We ran r2SCAN on La2Au3Zn5 (Ibam) and found that its unscreened Drude ħω_p is 3.45 eV, its lowest bare plasma energy over all polarisations is 3.03 eV, its lowest plasmon excitation energy is 11.48 eV, its plasmonic quality factor −ε1/ε2 at 633 nm is 0.79, its opaque-surface solar absorptance α_sol is 31 % and its visible transmittance T_vis at a film thickness of 10 nm is 33 %.

When SrAg8Zn4 (I4/mmm) is calculated with r2SCAN, the unscreened Drude ħω_p is 6.26 eV, the lowest plasmon excitation energy is 7.59 eV, the plasmonic quality factor −ε1/ε2 at 633 nm is 1.7, the opaque-surface solar absorptance α_sol is 19 %, the visible transmittance T_vis at a film thickness of 10 nm is 33 % and the hyperbolic bandwidth is 0.00 eV.

When Pd4Au3Bi (I4/mmm) is calculated with r2SCAN, the unscreened Drude ħω_p is 5.14 eV, the lowest bare plasma energy over all polarisations is 4.38 eV, the plasmonic quality factor −ε1/ε2 at 633 nm is 0.35, the opaque-surface solar absorptance α_sol is 36 %, the visible transmittance T_vis at a film thickness of 10 nm is 26 % and the hyperbolic bandwidth is 0.00 eV.

When κ-Zr9Re4B is calculated with r2SCAN, the unscreened Drude ħω_p is 1.91 eV, the lowest bare plasma energy over all polarisations is 1.62 eV, the lowest plasmon excitation energy is 19.30 eV, the opaque-surface solar absorptance α_sol is 42 %, the visible transmittance T_vis at a film thickness of 10 nm is 16 % and the hyperbolic bandwidth is 0.00 eV.

We ran r2SCAN on TiTa5Nb4 (C2/m) and found that its unscreened Drude ħω_p is 5.73 eV, its lowest bare plasma energy over all polarisations is 5.52 eV, its lowest plasmon excitation energy is 21.16 eV, its plasmonic quality factor −ε1/ε2 at 633 nm is 0.42, its opaque-surface solar absorptance α_sol is 31 % and its visible transmittance T_vis at a film thickness of 10 nm is 35 %.

When TiW (Amm2) is calculated with r2SCAN, the unscreened Drude ħω_p is 4.56 eV, the lowest bare plasma energy over all polarisations is 4.11 eV, the plasmonic quality factor −ε1/ε2 at 633 nm is 0.16, the opaque-surface solar absorptance α_sol is 37 %, the visible transmittance T_vis at a film thickness of 10 nm is 25 % and the average interband ε₂ between 800 and 2500 nm is 59.

We ran r2SCAN on SrYZn10 (Pmmm) and found that its unscreened Drude ħω_p is 5.17 eV, its lowest bare plasma energy over all polarisations is 4.52 eV, its lowest plasmon excitation energy is 11.71 eV, its plasmonic quality factor −ε1/ε2 at 633 nm is 0.06, its opaque-surface solar absorptance α_sol is 37 % and its visible transmittance T_vis at a film thickness of 10 nm is 18 %.

When Ca2Au7 (Cmcm) is calculated with r2SCAN, the unscreened Drude ħω_p is 4.27 eV, the lowest bare plasma energy over all polarisations is 4.18 eV, the plasmonic quality factor −ε1/ε2 at 633 nm is 0.89, the opaque-surface solar absorptance α_sol is 33 %, the visible transmittance T_vis at a film thickness of 10 nm is 36 % and the hyperbolic bandwidth is 0.00 eV.

When MoN (molybdenum mononitride) (Pm-3m) is calculated with r2SCAN, the unscreened Drude ħω_p is 5.32 eV, the lowest plasmon excitation energy is 14.18 eV, the plasmonic quality factor −ε1/ε2 at 633 nm is 0.04, the opaque-surface solar absorptance α_sol is 44 %, the visible transmittance T_vis at a film thickness of 10 nm is 21 % and the average interband ε₂ between 800 and 2500 nm is 13.

We ran r2SCAN on CuAu (Pmma) and found that its unscreened Drude ħω_p is 8.31 eV, its lowest bare plasma energy over all polarisations is 7.92 eV, its plasmonic quality factor −ε1/ε2 at 633 nm is 1.1, its opaque-surface solar absorptance α_sol is 22 %, its visible transmittance T_vis at a film thickness of 10 nm is 39 % and its hyperbolic bandwidth is 0.00 eV.

We ran r2SCAN on Ta3InB2 (P63/mmc) and found that its unscreened Drude ħω_p is 3.11 eV, its lowest bare plasma energy over all polarisations is 2.94 eV, its lowest plasmon excitation energy is 20.03 eV, its opaque-surface solar absorptance α_sol is 48 %, its visible transmittance T_vis at a film thickness of 10 nm is 25 % and its hyperbolic bandwidth is 0.00 eV.

When alpha-Ti2Be17 is calculated with r2SCAN, the unscreened Drude ħω_p is 3.93 eV, the lowest plasmon excitation energy is 19.41 eV, the plasmonic quality factor −ε1/ε2 at 633 nm is 0.00, the opaque-surface solar absorptance α_sol is 44 %, the visible transmittance T_vis at a film thickness of 10 nm is 26 % and the hyperbolic bandwidth is 0.00 eV.

When Ag2TeSe4 (Pbam) is calculated with r²SCAN+rVV10, the unscreened Drude ħω_p is 2.93 eV, the lowest bare plasma energy over all polarisations is 1.42 eV, the lowest plasmon excitation energy is 16.29 eV, the opaque-surface solar absorptance α_sol is 48 %, the visible transmittance T_vis at a film thickness of 10 nm is 37 % and the hyperbolic bandwidth is 0.00 eV.

When Co3Pt (I4/mmm) is calculated with r2SCAN, the unscreened Drude ħω_p is 6.05 eV, the plasmonic quality factor −ε1/ε2 at 633 nm is 0.44, the opaque-surface solar absorptance α_sol is 29 %, the visible transmittance T_vis at a film thickness of 10 nm is 20 %, the hyperbolic bandwidth is 0.00 eV and the average interband ε₂ between 800 and 2500 nm is 48.

We ran r2SCAN on La2Au4Zn3Ga (P-4m2) and found that its unscreened Drude ħω_p is 4.18 eV, its lowest bare plasma energy over all polarisations is 3.23 eV, its lowest plasmon excitation energy is 11.54 eV, its plasmonic quality factor −ε1/ε2 at 633 nm is 0.70, its opaque-surface solar absorptance α_sol is 32 % and its visible transmittance T_vis at a film thickness of 10 nm is 29 %.

When Sr2Pt4Ge3Bi (P-4m2) is calculated with r2SCAN, the unscreened Drude ħω_p is 4.57 eV, the lowest bare plasma energy over all polarisations is 2.88 eV, the lowest plasmon excitation energy is 13.38 eV, the plasmonic quality factor −ε1/ε2 at 633 nm is 0.40, the opaque-surface solar absorptance α_sol is 38 % and the visible transmittance T_vis at a film thickness of 10 nm is 33 %.

We ran r2SCAN on MgPt4ZnGa2 (R-3m) and found that its unscreened Drude ħω_p is 6.99 eV, its lowest bare plasma energy over all polarisations is 5.94 eV, its lowest plasmon excitation energy is 18.19 eV, its plasmonic quality factor −ε1/ε2 at 633 nm is 0.86, its opaque-surface solar absorptance α_sol is 31 % and its visible transmittance T_vis at a film thickness of 10 nm is 46 %.

We ran r2SCAN on MgHf4GaC2 (P-6m2) and found that its unscreened Drude ħω_p is 4.03 eV, its lowest bare plasma energy over all polarisations is 1.56 eV, its lowest plasmon excitation energy is 16.02 eV, its plasmonic quality factor −ε1/ε2 at 633 nm is 0.06, its opaque-surface solar absorptance α_sol is 47 % and its visible transmittance T_vis at a film thickness of 10 nm is 36 %.

When LaMg2Pd2Sn2 (R-3m) is calculated with r2SCAN, the unscreened Drude ħω_p is 4.42 eV, the lowest bare plasma energy over all polarisations is 3.77 eV, the lowest plasmon excitation energy is 13.07 eV, the opaque-surface solar absorptance α_sol is 46 %, the visible transmittance T_vis at a film thickness of 10 nm is 38 % and the hyperbolic bandwidth is 0.00 eV.

When Ca2RhCuN (P4/mmm) is calculated with r2SCAN, the unscreened Drude ħω_p is 4.64 eV, the lowest bare plasma energy over all polarisations is 2.67 eV, the lowest plasmon excitation energy is 11.16 eV, the plasmonic quality factor −ε1/ε2 at 633 nm is 0.26, the opaque-surface solar absorptance α_sol is 41 % and the visible transmittance T_vis at a film thickness of 10 nm is 33 %.

When TiSnSe4 (C2/m) is calculated with r²SCAN+rVV10, the unscreened Drude ħω_p is 1.93 eV, the lowest bare plasma energy over all polarisations is 1.53 eV, the lowest plasmon excitation energy is 18.25 eV, the opaque-surface solar absorptance α_sol is 65 %, the visible transmittance T_vis at a film thickness of 10 nm is 51 % and the hyperbolic bandwidth is 0.00 eV.

We ran r2SCAN on ScRh4Al3 (P4/mmm) and found that its unscreened Drude ħω_p is 4.02 eV, its lowest bare plasma energy over all polarisations is 3.93 eV, its lowest plasmon excitation energy is 19.22 eV, its opaque-surface solar absorptance α_sol is 49 %, its visible transmittance T_vis at a film thickness of 10 nm is 26 % and its hyperbolic bandwidth is 0.00 eV.

We ran r2SCAN on Ti2AlC (R-3m) and found that its unscreened Drude ħω_p is 3.72 eV, its lowest bare plasma energy over all polarisations is 1.98 eV, its lowest plasmon excitation energy is 16.48 eV, its opaque-surface solar absorptance α_sol is 47 %, its visible transmittance T_vis at a film thickness of 10 nm is 22 % and its hyperbolic bandwidth is 0.00 eV.

When Ca3Rh (P63/m) is calculated with r2SCAN, the unscreened Drude ħω_p is 2.41 eV, the lowest plasmon excitation energy is 8.59 eV, the plasmonic quality factor −ε1/ε2 at 633 nm is 0.36, the opaque-surface solar absorptance α_sol is 42 %, the visible transmittance T_vis at a film thickness of 10 nm is 41 % and the hyperbolic bandwidth is 0.00 eV.

We ran r2SCAN on La2Ni4GaSn3 (P-4m2) and found that its unscreened Drude ħω_p is 4.06 eV, its lowest bare plasma energy over all polarisations is 3.24 eV, its lowest plasmon excitation energy is 13.48 eV, its plasmonic quality factor −ε1/ε2 at 633 nm is 0.19, its opaque-surface solar absorptance α_sol is 44 % and its visible transmittance T_vis at a film thickness of 10 nm is 38 %.

We ran r2SCAN on Ti4AgAu (P4/mmm) and found that its unscreened Drude ħω_p is 3.67 eV, its lowest plasmon excitation energy is 12.25 eV, its plasmonic quality factor −ε1/ε2 at 633 nm is 0.05, its opaque-surface solar absorptance α_sol is 40 %, its visible transmittance T_vis at a film thickness of 10 nm is 16 % and its hyperbolic bandwidth is 0.00 eV.

When Th3SnC (Cmcm) is calculated with r2SCAN, the unscreened Drude ħω_p is 3.08 eV, the lowest bare plasma energy over all polarisations is 2.23 eV, the lowest plasmon excitation energy is 14.40 eV, the plasmonic quality factor −ε1/ε2 at 633 nm is 0.13, the opaque-surface solar absorptance α_sol is 41 % and the visible transmittance T_vis at a film thickness of 10 nm is 25 %.

When La3Rh7Au2 (R-3m) is calculated with r2SCAN, the unscreened Drude ħω_p is 2.83 eV, the lowest bare plasma energy over all polarisations is 2.00 eV, the lowest plasmon excitation energy is 10.67 eV, the plasmonic quality factor −ε1/ε2 at 633 nm is 0.33, the opaque-surface solar absorptance α_sol is 37 % and the visible transmittance T_vis at a film thickness of 10 nm is 21 %.

We ran r2SCAN on Sc3Se4 (Cmmm) and found that its unscreened Drude ħω_p is 3.40 eV, its lowest bare plasma energy over all polarisations is 3.12 eV, its lowest plasmon excitation energy is 1.19 eV, its width of the transparency window above the plasmon is 0.02 eV, its opaque-surface solar absorptance α_sol is 69 % and its visible transmittance T_vis at a film thickness of 10 nm is 66 %.

We ran r2SCAN on NiPd3Sb8 (R-3) and found that its unscreened Drude ħω_p is 2.87 eV, its lowest plasmon excitation energy is 16.24 eV, its plasmonic quality factor −ε1/ε2 at 633 nm is 0.05, its opaque-surface solar absorptance α_sol is 37 %, its visible transmittance T_vis at a film thickness of 10 nm is 12 % and its hyperbolic bandwidth is 0.00 eV.

We ran r2SCAN on ScPdAg2 (Pmmn) and found that its unscreened Drude ħω_p is 4.68 eV, its lowest bare plasma energy over all polarisations is 3.84 eV, its lowest plasmon excitation energy is 9.64 eV, its opaque-surface solar absorptance α_sol is 45 %, its visible transmittance T_vis at a film thickness of 10 nm is 30 % and its hyperbolic bandwidth is 0.00 eV.

We ran r2SCAN on PdPt4Au4 (I4/mmm) and found that its unscreened Drude ħω_p is 6.08 eV, its lowest bare plasma energy over all polarisations is 5.79 eV, its plasmonic quality factor −ε1/ε2 at 633 nm is 0.71, its opaque-surface solar absorptance α_sol is 29 %, its visible transmittance T_vis at a film thickness of 10 nm is 25 % and its hyperbolic bandwidth is 0.00 eV.